DFT results

crystal	space group	theory	result	experiment
LiYAsH	P4/nmm	r2SCAN+rVV10	shear modulus 52 GPa; Young's modulus 126 GPa	-
hexagonal CsMo<sub>3</sub>Se<sub>3</sub>	P6<sub>3</sub>/m	r2SCAN+rVV10	shear modulus 20.2 GPa; Young's modulus 51.1 GPa; Poisson ratio 0.27; density 6.15 g/cm³; hydrostatic bulk modulus 28.9 GPa; universal anisotropy index 4.2	density = 6.15 g/cm³ (X-ray density)
cubic Sr<sub>4</sub>Ti<sub>3</sub>NbO<sub>12</sub>	Im-3m	r2SCAN+U	shear modulus 114 GPa; Young's modulus 284 GPa; Poisson ratio 0.25; density 5.27 g/cm³; hydrostatic bulk modulus 187 GPa; universal anisotropy index 0.03	-
monoclinic Ba<sub>5</sub>Au<sub>5</sub>Zn<sub>2</sub>	C2/m	r2SCAN meta-GGA	shear modulus 11.2 GPa; Young's modulus 30.2 GPa; Poisson ratio 0.34; density 8.05 g/cm³; hydrostatic bulk modulus 31.8 GPa; universal anisotropy index 0.73	-
orthorhombic LaCoZn<sub>2</sub>	Cmcm	r2SCAN meta-GGA	shear modulus 34.4 GPa; Young's modulus 89.4 GPa; Poisson ratio 0.30; density 7.35 g/cm³; hydrostatic bulk modulus 72.9 GPa; universal anisotropy index 1.9	-
LaNiRhGa2	P4/nmm	r2SCAN meta-GGA	shear modulus 40.3 GPa; Young's modulus 108 GPa; Poisson ratio 0.34; density 8.14 g/cm³; hydrostatic bulk modulus 115 GPa; universal anisotropy index 0.06	-
BaNb8O14	P-3m1	r2SCAN meta-GGA	shear modulus 107 GPa; Young's modulus 275 GPa	-
cubic YMgPt<sub>4</sub>	F-43m	r2SCAN meta-GGA	shear modulus 68.5 GPa; Young's modulus 182 GPa; Poisson ratio 0.33; density 13.8 g/cm³; hydrostatic bulk modulus 177 GPa; universal anisotropy index 0.21	-
hexagonal Cu<sub>3</sub>MnRh<sub>4</sub>O<sub>9</sub>	P-6m2	r2SCAN+U	shear modulus 49 GPa; Young's modulus 135 GPa	-
orthorhombic LaGaTcO<sub>5</sub>	Pbam	r2SCAN meta-GGA	shear modulus 75 GPa; Young's modulus 196 GPa	-
orthorhombic YNi<sub>4</sub>Si	Cmmm	r2SCAN meta-GGA	shear modulus 78.7 GPa; Young's modulus 204 GPa; Poisson ratio 0.30; density 7.32 g/cm³; hydrostatic bulk modulus 168 GPa; universal anisotropy index 0.15	-
MgMnFe	Amm2	r2SCAN meta-GGA	shear modulus 52 GPa; Young's modulus 123 GPa	-
hexagonal Li<sub>5</sub>SbSe	P6<sub>3</sub>/mmc	r2SCAN meta-GGA	shear modulus 27 GPa; Young's modulus 62 GPa	-
cubic Nb<sub>6</sub>GeSb	Pm-3	r2SCAN meta-GGA	shear modulus 68.4 GPa; Young's modulus 182 GPa; Poisson ratio 0.33; density 8.79 g/cm³; hydrostatic bulk modulus 182 GPa; universal anisotropy index 0.05	-
tetragonal CsOs<sub>12</sub>Si<sub>10</sub>As<sub>2</sub>	P4/mmm	r2SCAN meta-GGA	shear modulus 78 GPa; Young's modulus 194 GPa	-
tetragonal Hf<sub>3</sub>Te	I-4	r2SCAN meta-GGA	shear modulus 44 GPa; Young's modulus 118 GPa	-